Calculated properties

Compound & Space group & Theory & Interband contribution to ε_2 at 0.5 eV & Interband contribution to ε_2 at 0.75 eV & Interband contribution to ε_2 at 1 eV & Interband contribution to ε_2 at 1.25 eV & Interband contribution to ε_2 at 1.5 eV & Interband contribution to ε_2 at 2 eV \\
\hline
SrNiSn2 & R-3m & r2SCAN & 13 & 21 & 13 & 13 & 13 & 10 \\
Sc5O6 & C2/m & r2SCAN & 6.2 & 4.9 & 17 & 8.9 & 4.6 & 1.8 \\